Simulation summary

With r²SCAN, we obtain for BaCrIO6 (P312) an abs(m_spin) on Cr (SOC) of 2.37 μ_B.
With r²SCAN, we obtain for Ni2Pt5Si (nickel platinum silicide) (Pbam) an abs(m_spin) on Ni (SOC) of 0.95 μ_B.